DFT results

According to DFT (r2SCAN), WCr$_2$Ga (P4/mmm) has a field gradient Vzz (W) of 17.2 ×10²¹ V/m², a field gradient's asymmetry (W) of 0.00, a field gradient Vzz (Cr) of -3.23 ×10²¹ V/m², a field gradient's asymmetry (Cr) of 0.00, a quadrupole coupling size (Cr) of 11.7 MHz and a highest NQR line (Cr) of 5.86 MHz.
According to r2SCAN+rVV10, C18H12MnN2O4 (P-1) has a field gradient Vzz (Mn) of 2.59 ×10²¹ V/m², a field gradient's asymmetry (Mn) of 0.47, a quadrupole coupling size (Mn) of 20.7 MHz and a highest NQR line (Mn) of 5.97 MHz.
According to DFT (r2SCAN), Co$_2$Pd (I4/mmm) has a field gradient Vzz (Co) of 0.82 ×10²¹ V/m², a field gradient's asymmetry (Co) of 0.00, a quadrupole coupling size (Co) of 8.35 MHz, a highest NQR line (Co) of 1.79 MHz, a field gradient Vzz (Pd) of 2.34 ×10²¹ V/m² and a field gradient's asymmetry (Pd) of 0.00.
At the DFT (r2SCAN) level, MgAg$_3$Sn (Cmcm) shows a field gradient Vzz (Mg) of 0.08 ×10²¹ V/m², a field gradient's asymmetry (Mg) of 0.61, a quadrupole coupling size (Mg) of 0.373 MHz, a highest NQR line (Mg) of 0.105 MHz, a field gradient Vzz (Sn) of 7.15 ×10²¹ V/m² and a field gradient's asymmetry (Sn) of 0.04.
According to DFT (r2SCAN), KYbS2 (R-3m) has a field gradient Vzz (K) of -2.02 ×10²¹ V/m², a field gradient's asymmetry (K) of 0.00, a quadrupole coupling size (K) of 2.95 MHz, a highest NQR line (K) of 1.48 MHz, a field gradient Vzz (S) of 1.66 ×10²¹ V/m² and a field gradient's asymmetry (S) of 0.06.
According to DFT (r2SCAN), Sr$_2$Cu$_3$AuSn$_4$ (P$\bar{4}$m2) has a field gradient Vzz (Sr) of 1.49 ×10²¹ V/m², a field gradient's asymmetry (Sr) of 0.00, a quadrupole coupling size (Sr) of 11.0 MHz and a highest NQR line (Sr) of 1.83 MHz.
According to DFT (r2SCAN), Sc$_3$CoNi (Pmmn) has a field gradient Vzz (Co) of -0.70 ×10²¹ V/m², a field gradient's asymmetry (Co) of 0.24, a quadrupole coupling size (Co) of 7.15 MHz, a highest NQR line (Co) of 1.52 MHz, a field gradient Vzz (Ni) of 0.78 ×10²¹ V/m² and a field gradient's asymmetry (Ni) of 0.25.
According to DFT (r2SCAN), Cd2Ti3O8 (C2/m) has a field gradient Vzz (Cd) of -3.79 ×10²¹ V/m² and a field gradient's asymmetry (Cd) of 0.34.
According to DFT (r2SCAN), CaAgF4 (I41/a) has a field gradient Vzz (F) of 11.0 ×10²¹ V/m² and a field gradient's asymmetry (F) of 0.24.
According to DFT (r2SCAN), AuGeSiP$_3$ (Cm) has a field gradient Vzz (Ge) of -4.19 ×10²¹ V/m², a field gradient's asymmetry (Ge) of 0.13, a quadrupole coupling size (Ge) of 19.9 MHz, a highest NQR line (Ge) of 3.31 MHz and a field gradient Vzz (Si) of -1.95 ×10²¹ V/m².
At the DFT (r2SCAN) level, AuSc4SeS2 (P2/m) shows a field gradient Vzz (Se) of 3.77 ×10²¹ V/m² and a field gradient's asymmetry (Se) of 0.11.
According to r2SCAN+rVV10, Cs$_2$CuCrSe$_4$ (Fddd) has a field gradient Vzz (Se) of -9.55 ×10²¹ V/m² and a field gradient's asymmetry (Se) of 0.29.
At the DFT (r2SCAN) level, V2RhPd2 (I4/mmm) shows a field gradient Vzz (V) of 2.31 ×10²¹ V/m², a field gradient's asymmetry (V) of 0.01, a quadrupole coupling size (V) of 2.90 MHz, a highest NQR line (V) of 0.622 MHz, a field gradient Vzz (Rh) of 4.48 ×10²¹ V/m² and a field gradient's asymmetry (Rh) of 0.02.
At the r2SCAN+U level, GaHfMoO$_6$ (P4$_2$nm) shows a field gradient Vzz (Ga) of 2.98 ×10²¹ V/m², a field gradient's asymmetry (Ga) of 0.86, a quadrupole coupling size (Ga) of 12.3 MHz, a highest NQR line (Ga) of 6.89 MHz, a field gradient Vzz (Hf) of 20.1 ×10²¹ V/m² and a field gradient's asymmetry (Hf) of 0.46.
At the r2SCAN+U level, CaFeCmO4 (Cmc21) shows a field gradient Vzz (Ca) of -2.87 ×10²¹ V/m², a field gradient's asymmetry (Ca) of 0.92, a quadrupole coupling size (Ca) of 2.83 MHz, a highest NQR line (Ca) of 0.552 MHz, a field gradient Vzz (Fe) of 4.75 ×10²¹ V/m² and a field gradient's asymmetry (Fe) of 0.47.
At the DFT (r2SCAN) level, Ca$_2$MnCrN$_4$ (Pmmn) shows a field gradient Vzz (Ca) of -3.23 ×10²¹ V/m², a field gradient's asymmetry (Ca) of 0.84, a quadrupole coupling size (Ca) of 3.18 MHz, a highest NQR line (Ca) of 0.631 MHz, a field gradient Vzz (Mn) of -4.32 ×10²¹ V/m² and a field gradient's asymmetry (Mn) of 0.27.